Calculated properties

Crystal; Space group; Case; Theory; Remark; Result
Tb2Si2O7; P-1; (010) surface plane, terminated by O (out of 3 O) over O, 2 O (out of 3 O) and Si, from the bulk band edges; DFT-HSE06; 4f levels left out; surface ionization energy 8.39 eV
In2SbAs; I-42d; -; r²SCAN+rVV10; may be too low, without LO-TO splitting; highest phonon frequency 218 cm-1